{"compound": "VLiCl4", "space_group": "P-1", "system": "at 300 K", "method": "r²SCAN+U+rVV10", "phonon frequency below which 50% of the heat is carried for a grain size of 100 nm [cm⁻¹]": 76, "phonon frequency below which 90% of the heat is carried for a grain size of 100 nm [cm⁻¹]": 169}
{"compound": "Li4Ca3Si2N6", "space_group": "C2/m", "system": "at 300 K", "method": "r²SCAN", "phonon frequency below which 50% of the heat is carried for a grain size of 100 nm [cm⁻¹]": 130, "phonon frequency below which 90% of the heat is carried for a grain size of 100 nm [cm⁻¹]": 425}
{"compound": "Ta2NiO6", "space_group": "P321", "system": "at 600 K", "method": "r²SCAN+U", "phonon frequency below which 50% of the heat is carried for a grain size of 100 nm [cm⁻¹]": 64, "phonon frequency below which 90% of the heat is carried for a grain size of 100 nm [cm⁻¹]": 207}
{"compound": "Hf2Gd2O7", "space_group": "C2/m", "system": "at 600 K", "method": "r²SCAN", "phonon frequency below which 50% of the heat is carried for a grain size of 100 nm [cm⁻¹]": 55, "phonon frequency below which 90% of the heat is carried for a grain size of 100 nm [cm⁻¹]": 345}
{"compound": "NiSiF6", "space_group": "R-3", "system": "at 600 K", "method": "r²SCAN+U", "phonon frequency below which 50% of the heat is carried for a grain size of 100 nm [cm⁻¹]": 82, "phonon frequency below which 90% of the heat is carried for a grain size of 100 nm [cm⁻¹]": 235}
{"compound": "AlInMgTe4", "space_group": "I-4", "system": "at 300 K", "method": "r²SCAN+rVV10", "phonon frequency below which 50% of the heat is carried for a grain size of 100 nm [cm⁻¹]": 36, "phonon frequency below which 90% of the heat is carried for a grain size of 100 nm [cm⁻¹]": 75}
{"compound": "Sr3SmRhO6", "space_group": "R-3c", "system": "at 300 K", "method": "r²SCAN", "phonon frequency below which 50% of the heat is carried for a grain size of 100 nm [cm⁻¹]": 80, "phonon frequency below which 90% of the heat is carried for a grain size of 100 nm [cm⁻¹]": 201}
{"compound": "spinel MgY2Te4", "system": "at 300 K", "method": "r²SCAN+rVV10", "phonon frequency below which 50% of the heat is carried for a grain size of 100 nm [cm⁻¹]": 38, "phonon frequency below which 90% of the heat is carried for a grain size of 100 nm [cm⁻¹]": 128}
{"compound": "Li2Ni3AsO8", "space_group": "R-3", "system": "at 600 K", "method": "r²SCAN+U", "phonon frequency below which 50% of the heat is carried for a grain size of 100 nm [cm⁻¹]": 107, "phonon frequency below which 90% of the heat is carried for a grain size of 100 nm [cm⁻¹]": 264}
{"compound": "Y3RhO6", "space_group": "R-3", "system": "at 600 K", "method": "r²SCAN", "phonon frequency below which 50% of the heat is carried for a grain size of 100 nm [cm⁻¹]": 77, "phonon frequency below which 90% of the heat is carried for a grain size of 100 nm [cm⁻¹]": 201}
{"compound": "V2MnO5", "space_group": "Cmcm", "system": "at 600 K", "method": "r²SCAN+U", "phonon frequency below which 50% of the heat is carried for a grain size of 100 nm [cm⁻¹]": 93, "phonon frequency below which 90% of the heat is carried for a grain size of 100 nm [cm⁻¹]": 328}
{"compound": "CaSr2P2", "space_group": "Cmc21", "system": "at 300 K", "method": "r²SCAN+rVV10", "phonon frequency below which 50% of the heat is carried for a grain size of 100 nm [cm⁻¹]": 47, "phonon frequency below which 90% of the heat is carried for a grain size of 100 nm [cm⁻¹]": 172}
{"compound": "MoCaSbO6", "space_group": "C2/c", "system": "at 300 K", "method": "r²SCAN+U", "phonon frequency below which 50% of the heat is carried for a grain size of 100 nm [cm⁻¹]": 75, "phonon frequency below which 90% of the heat is carried for a grain size of 100 nm [cm⁻¹]": 264}
{"compound": "K2GeAs2", "space_group": "Ibam", "system": "at 300 K", "method": "r²SCAN+rVV10", "phonon frequency below which 50% of the heat is carried for a grain size of 100 nm [cm⁻¹]": 44, "phonon frequency below which 90% of the heat is carried for a grain size of 100 nm [cm⁻¹]": 166}
{"compound": "CuY2Ge4O12", "space_group": "P-1", "system": "at 300 K", "method": "r²SCAN", "phonon frequency below which 50% of the heat is carried for a grain size of 100 nm [cm⁻¹]": 73, "phonon frequency below which 90% of the heat is carried for a grain size of 100 nm [cm⁻¹]": 247}
{"compound": "Ba2Sr2Y2Cu6O13", "space_group": "Fmm2", "system": "at 300 K", "method": "r²SCAN", "phonon frequency below which 50% of the heat is carried for a grain size of 100 nm [cm⁻¹]": 80, "phonon frequency below which 90% of the heat is carried for a grain size of 100 nm [cm⁻¹]": 397}